Simulation summary

orthorhombic Al4MgSr (space group Cmmm, #65)
functional: HSE06
unit cell volume: 269.3 Å³
number of formula units Z: 2

rhombohedral Al4P3As (space group R3m, #160)
functional: r2SCAN+D3(BJ)
unit cell volume (hexagonal axes): 499.0 Å³
number of formula units Z: 3

trigonal AlGa3NAs3 (space group P3m1, #156)
functional: HSE06
unit cell volume (8 atoms): 159.3 Å³

NiAs-type CrSb (space group P63/mmc)
functional: revTPSS
unit cell volume: 78.51 Å³
number of atoms in the cell: 4

TaNbS3Se (space group P3m1)
functional: PBE+D3(BJ)
unit cell volume (6 atoms): 116.6 Å³

tetragonal AlLaLi2O4 (space group I-42m, #121)
functional: r2SCAN+D3(BJ)-ATM
unit cell volume (Z = 2): 178.1 Å³
volume per atom: 11.13 Å³

orthorhombic HHgOF (space group Pmn21, #31)
functional: r2SCAN
unit cell volume (Z = 2): 100.1 Å³

orthorhombic TaW (space group Cmm2, #35)
functional: PET-OMat-S (machine-learned potential)
unit cell volume (Z = 8): 273.5 Å³

rhombohedral MoTl4O5 (space group R3, #146)
functional: r2SCAN
unit cell volume (hexagonal axes): 779.4 Å³
number of formula units Z: 3
volume per atom: 25.98 Å³

tetragonal HfPd2Ge2 (space group I4/mmm, #139)
functional: rVV10
unit cell volume (10 atoms): 177.1 Å³

monoclinic Ga2Cu2AgAu2 (space group C2/m, #12)
functional: PBEsol
unit cell volume (14 atoms): 207.8 Å³

tetragonal InV2 (space group I4/mmm, #139)
functional: LDA
unit cell volume (Z = 2): 90.30 Å³

tetragonal BiYO2F2 (space group P-4m2, #115)
functional: r2SCAN
unit cell volume: 84.30 Å³
number of formula units Z: 1
volume per atom: 14.05 Å³

Co2NbSi (space group P21/m)
functional: r2SCAN
unit cell volume: 304.1 Å³
number of atoms in the cell: 24

monoclinic ZnCdSSe (space group Cm, #8)
functional: PET-OMat-S (machine-learned potential)
unit cell volume (24 atoms): 595.8 Å³

hexagonal Zn3LuN3 (space group P63/mmc, #194)
functional: r2SCAN
unit cell volume: 167.4 Å³
number of formula units Z: 2

rhombohedral Zr6CO (space group R32, #155)
functional: r2SCAN
unit cell volume (hexagonal axes): 892.3 Å³
number of formula units Z: 6

trigonal Al3CuAg2 (space group P3m1, #156)
functional: r2SCAN+D3(BJ)-ATM+SOC
unit cell volume: 91.75 Å³
number of atoms in the cell: 6

TiNb2Al2 (space group P4/mbm)
functional: r2SCAN
unit cell volume: 170.0 Å³
number of atoms in the cell: 10

monoclinic NiCoHfSi2 (space group C2/m, #12)
functional: LDA
unit cell volume: 256.7 Å³
number of formula units Z: 4

rhombohedral AuK5Sb2 (space group R-3m, #166)
functional: PET-OMat-S (machine-learned potential)
unit cell volume (hexagonal axes, Z = 3): 911.9 Å³

ThMoSn2 (space group Pnma)
functional: r2SCAN+rVV10
unit cell volume: 391.4 Å³
number of formula units Z: 4

tetragonal WSnYbO6 (space group P4mm, #99)
functional: r2SCAN
unit cell volume (Z = 1): 120.6 Å³

cubic InPt4Sm (space group F-43m, #216)
functional: r2SCAN
unit cell volume: 443.0 Å³
number of formula units Z: 4
volume per atom: 18.46 Å³

orthorhombic Zr4GeN2 (space group Cmcm, #63)
functional: r2SCAN
unit cell volume (Z = 4): 436.0 Å³
volume per atom: 15.57 Å³

tetragonal Ga2Zr8BC (space group P422, #89)
functional: r2SCAN
unit cell volume (12 atoms): 217.0 Å³
volume per atom: 18.08 Å³

Ni3Si (space group Pm-3m)
functional: HSE12s
unit cell volume: 41.03 Å³
number of formula units Z: 1

tetragonal Pb2CsBr5
functional: r2SCAN+D4
unit cell volume: 1100 Å³
number of atoms in the cell: 32

rhombohedral CrIn3O6 (space group R-3, #148)
functional: r2SCAN
unit cell volume (hexagonal axes): 733.2 Å³
number of atoms in the cell: 60

HfZrNi4Ga2 (space group P-6m2)
functional: r2SCAN
unit cell volume: 113.9 Å³
number of atoms in the cell: 8

PtBa (space group P63/mmc)
functional: OFR2
unit cell volume: 117.6 Å³
number of formula units Z: 2

SrMgAgSn2 (space group I-4m2)
functional: PET-OMAD-S (machine-learned potential)
unit cell volume (10 atoms): 256.8 Å³